Calculated properties

At the r2SCAN+rVV10 with HSE06 band edges level, F-43m CdTe(110) on F-43m InP(110) shows a valence offset (film less substrate) of 0.04 eV and a conduction offset (film less substrate) of -0.05 eV.

According to PBEsol+DMFT at 600 K with a fixed double counting, paramagnetic, Fe3 Li2 N3 in Cm, No. 8 (double counting: fixed, bands: pbesol, kelvin: 600) has a paramagnet's gap by DMFT of 0.0 eV, a paramagnet's largest lasting local moment along one axis by DMFT of 2.69 μB and a largest instantaneous local moment along one axis by DMFT of 2.98 μB.

According to r²SCAN, Ba3 O4 in P6₃/mmc, No. 194 has a volume of 23.1 Å³/atom.

According to r²SCAN, the (014) surface of Ge3 Si1 Ti4 in P2₁/m, No. 11 (outermost layer Ge3 Si1 Ti4, subsurface Ge3 Si1 Ti4) has a tensile surface stress averaged over directions of 2.5 N/m.

According to r2SCAN+rVV10, C11H10ClCuN3O2 in P-1 has a formation energy of -0.21 eV/atom.

At the HSE06 level, a defect pair of silicon on the gallium site and carbon on the oxygen site in β-Ga₂O₃ (remark: C_O–Si_Ga(+5) may not be converged) shows a transition level above valence band (+5/+1) of 2.11 eV and a transition level below conduction band (+5/+1) of 2.07 eV.

According to r²SCAN, O5 Se2 Y2 Zr2 in I4/mmm, No. 139 has a nearest neighbours (Zr–O) of 1.96 Å, a nearest neighbours (Y–O) of 2.50 Å and a nearest neighbours (Y–Se) of 2.97 Å.

At the r²SCAN level, Al6 Ba4 O12 S1 in I4̄3m, No. 217 shows a density of 3.615 g/cm³, a mean distance to the nearest neighbour of 1.976 Å, a lattice constant a of 9.507 Å and a mean distance from the S site to its 4 nearest neighbours of 3.134 Å.

At the rVV10 level, C₂₂H₁₂S₂ in P2₁, No. 4 (at 2 GPa) shows a hole mass (harmonic mean over directions) of 1.907 m_e.

According to r²SCAN, Ba2 F6 Mg1 in I4/mmm, No. 139 (+1.5% biaxial strain in the (001) plane) has a lowest optical phonon at the zone centre (negative if imaginary) of 78.64 cm⁻¹, a mean electronic relative permittivity of 2.389, a long-wavelength refractive index (mean over directions) of 1.546 and a birefringence (extraordinary less ordinary index) of -0.014.

According to r²SCAN, Ag1 In2 Mg1 in I4/mmm, No. 139 has a permittivity at 633 nm (ε1) of -32 and a permittivity at 633 nm (ε2) of 19.

At the r²SCAN level, KNaMnH9 in Pnma shows a mean Bader basin volume (K) of 20.4 Å³, a mean Bader basin volume (Na) of 9.2 Å³, a mean Bader basin volume (Mn) of 8.5 Å³ and a mean Bader basin volume (H) of 8.1 Å³.

According to r2SCAN+rVV10 shifted to the HSE06 gap, In2 Mg1 S4 in I4̄2m, No. 121 has an onset of direct absorption at 1 per μm of 2.83 eV, a calculated onset above band gap of 0.04 eV, an onset of direct absorption at 10 per μm of 3.92 eV, a direct absorption at 589 nm of 0.00 per μm and an efficiency of an ideal solar cell 0.5 μm thick by direct absorption of 6.5 %.

According to r²SCAN, B3 Co1 Mo1 in Cmcm, No. 63 has a quadrupole coupling size (Co) of 34.0 MHz and a highest NQR line (Co) of 7.28 MHz.

At the LAK level, O6 Pb1 Ru1 Te1 in P312, No. 149 (-1% biaxial strain in the (0001) plane) shows a largest spin moment on one atom of 1.485 μB.

According to r²SCAN, Cd5HgO6 in C2/m (-0.8% biaxial strain in the (001) plane) has a volume of 13.3 Å³/atom.

At the PBE0 level, a defect pair of carbon on the nitrogen site and boron on the aluminum site in wurtzite AlN in P6₃mc, No. 186 (remark: B_Al–C_N(+3) has rearranged away from the named sites) shows a transition level above valence band (+3/+2) of 1.34 eV.

At the r²SCAN level, Na1 O2 in Pbca, No. 61 shows a bulk modulus of 37 GPa.

According to r2SCAN+rVV10, Mo7 Rh1 Se16 in P1, No. 1 has a density of 6.79 g/cm³, an energy above competing phases of 93 meV/atom and a cohesive energy of 4.43 eV/atom.

According to r²SCAN, Mn1 Ra1 S3 in P6₃/mmc, No. 194 has a mean Bader charge (Ra) of 1.59 e, a mean Bader charge (Mn) of 1.34 e and a mean Bader charge (S) of -0.98 e.

According to PBEsol, CaY2Sn in P4/mmm has a shear modulus of 29 GPa and a Young's modulus of 72 GPa.

At the r2SCAN+rVV10 level, Ga2 Sn1 Tc1 in P2₁/c, No. 14 shows a formation energy of -0.21 eV/atom.

At the r²SCAN level, Ba2Sr9Ca in P4/mmm shows a log moment slope with log volume of -0.87 and a hydrostatic bulk modulus of 11.2 GPa.

At the r2SCAN+SOC level, n-type conduction in Al1 In1 O2 in R3̄m, No. 166 (remark: The undoped crystal's own electrons and holes change the coefficient by 10 μV/K or more up to 10¹⁸ per cm³ at 300 K, up to 10¹⁹ at 600 K and up to 10²⁰ at 900 K, and the second set's often at heavier doping and lower temperature too. Those values, of which some even have their sign reversed, hang on the gap, and on giving electrons and holes the same relaxation time. r2SCAN usually makes a gap too narrow. HSE06 gives these bands a gap of 0.38 eV) shows a highest power factor over relaxation time (300 K) of 30 ×10¹⁰ W/(m K² s), a highest power factor over relaxation time (600 K) of 82 ×10¹⁰ W/(m K² s) and a highest power factor over relaxation time (900 K) of 150 ×10¹⁰ W/(m K² s).

At the r²SCAN level, Ba2 F2 Ge1 S3 in Pnma, No. 62 (at 300 K) shows a lattice thermal conductivity (a) of 3.6 W/(m K), a lattice thermal conductivity (b) of 2.5 W/(m K) and a lattice thermal conductivity (c) of 2.3 W/(m K).

At the HSE06+SOC level, holes in the valence band of Cu2 In2 S1 Te3 in C2, No. 5 shows a highest power factor over relaxation time (with a coefficient of at least 100 microvolt per K, 300 K) of 5.2 ×10¹⁰ W/(m K² s) and a highest power factor over relaxation time (with a coefficient of at least 100 microvolt per K, 600 K) of 19 ×10¹⁰ W/(m K² s).

At the r²SCAN level, P1 Ti3 in Pnma, No. 62 shows a calculated band gap of 0.00 eV.

According to r2SCAN+rVV10, Se4 Ta1 Zr1 in C2/m, No. 12 has an elastic constant (C46) of -18.6 GPa.

According to r²SCAN, Mg1 Rh1 Y1 in Pnma, No. 62 has a plasma energy of 3.8 eV, a root mean square Fermi speed of 0.48 ×10⁶ m/s, a coupling weighted logarithmic mean phonon energy of 12 meV, a coupling weighted root mean square phonon energy of 16 meV, a lambda times mean square phonon energy of 76 meV² and a phonon energy below which half of lambda lies of 13 meV.

According to strained cells' levels (r2SCAN, without spin-orbit coupling), In1 Li1 Pt1 Zr1 in F4̄3m, No. 216 (temperature: 600, bands: hse06, carriers: holes, doping: 19) has a holes' deformation potential of 1.4 eV.

At the r²SCAN level, Ba1 In2 Mg2 N4 in P4₂/m, No. 84 shows a formation energy of -0.56 eV/atom.

According to DD-RSH-CAM with spin-orbit coupling, KHg2Cl5 in P21/m has a calculated excess of the least direct gap over the band gap by DD-RSH-CAM of 0.42 eV.